Calculated properties

C8H16B2CaN4 (space group #68) was studied in hybrid DFT (HSE06), where its calculated E_g equals 4.27 eV.

C10H10BrF6N2P (space group #14) was studied in hybrid DFT (HSE06), where its calculated E_g equals 4.87 eV.

Cs2AgCmBr6 (space group #225) was studied in hybrid DFT (HSE06), where its calculated E_g equals 4.15 eV.

Within r2SCAN+D3(BJ), W3VSi4 (space group Pmmm) is found to have a calculated E_g of 0.00 eV.